Simulation summary

[r2SCAN+rVV10] Cs2LiHSe (Amm2): formation enthalpy = -0.9 eV atom⁻¹
[DFT (PBEsol)] Pt4Pd6LiZn (I4/mmm): formation enthalpy = -0.2 eV atom⁻¹
[r2SCAN meta-GGA] LiNp2F8 (C2/m): formation enthalpy = -3.9 eV atom⁻¹
[r2SCAN meta-GGA] Ba3FeWMoO9 (P4mm): formation enthalpy = -2.6 eV atom⁻¹
[r2SCAN meta-GGA] CrTi2N3 (Immm): formation enthalpy = -1.5 eV atom⁻¹
[DFT (PBEsol)] CsBeAs (P-6m2): formation enthalpy = -0.3 eV atom⁻¹
[r2SCAN meta-GGA] ZrTi2Ni6 (P-1): formation enthalpy = -0.3 eV atom⁻¹
[MACE-MPA-0 (machine-learned potential)] Ba3Lu4O9 (R-3): formation enthalpy = -3.4 eV atom⁻¹
[r2SCAN+U] Li5Cu(PO4)(P2O7) (P-1): formation enthalpy = -2.4 eV atom⁻¹
[r2SCAN+rVV10] C20H22N2O10S2Zn (C2/m): formation enthalpy = -0.4 eV atom⁻¹
[r2SCAN+U] NiH2F6 (C2/c): formation enthalpy = -1.5 eV atom⁻¹
[r2SCAN meta-GGA] YbPd2Al3 (P6/mmm): formation enthalpy = -0.8 eV atom⁻¹
[r2SCAN meta-GGA] Fe2Ni5Pt5 (C2/m): formation enthalpy = -0.2 eV atom⁻¹
[r2SCAN+rVV10] Zr6TlB10Bi (P3m1): formation enthalpy = -0.9 eV atom⁻¹
[r2SCAN meta-GGA] MgV2Rh9 (P4/mmm): formation enthalpy = -0.4 eV atom⁻¹
[r2SCAN meta-GGA] Sc2Hf3N4 (P-3m1): formation enthalpy = -1.9 eV atom⁻¹
[SCAN+rVV10] In2Au4SbBi (Fmmm) (remark: doubtful: it relaxed to a cell whose proportions differ from the given one's by over 8%): formation enthalpy = -0.2 eV atom⁻¹
[r2SCAN meta-GGA] NiGaGe (F-43m): formation enthalpy = -0.3 eV atom⁻¹
[r2SCAN+U] YCrUO6 (P-31c): formation enthalpy = -3.2 eV atom⁻¹
[r2SCAN meta-GGA] Hf4IrBi2 (I4/mcm): formation enthalpy = -0.5 eV atom⁻¹
[DFT (PBEsol)] Ag2ZnGeTe2Se2 (P1): formation enthalpy = -0.2 eV atom⁻¹
[r2SCAN+rVV10] AgScTe2 (P-3m1): formation enthalpy = -0.9 eV atom⁻¹
[r2SCAN meta-GGA] NiPd4Pt3 (I4/mmm): formation enthalpy = 0.0 eV atom⁻¹
[MS-B86bl] Ba2ThCu2Se5 (C2/m) (remark: doubtful: it includes the strain energy of another functional's geometry): formation enthalpy = -1.4 eV atom⁻¹
[r2SCAN meta-GGA] RbNa3Pa4O12 (Im-3): formation enthalpy = -3.3 eV atom⁻¹
[r2SCAN meta-GGA] ZrTiPdIn (P4mm): formation enthalpy = -0.4 eV atom⁻¹
[r2SCAN+rVV10] K2AgSnCl8 (P-1): formation enthalpy = -1.4 eV atom⁻¹
[r2SCAN meta-GGA] K2YNb5O15 (Cmmm): formation enthalpy = -3.0 eV atom⁻¹
[r2SCAN+rVV10] Cs5RbIn2Bi2As2 (C2/m): formation enthalpy = -0.6 eV atom⁻¹
[SevenNet-0 (machine-learned potential)] BaPd2Ga (R-3m): formation enthalpy = -0.7 eV atom⁻¹
[r2SCAN meta-GGA] TiVMnFe5 (P4/mmm): formation enthalpy = -0.1 eV atom⁻¹
[MACE-MPA-0+D3(BJ) (machine-learned potential)] Cs2LiSb (F-43m): formation enthalpy = -0.3 eV atom⁻¹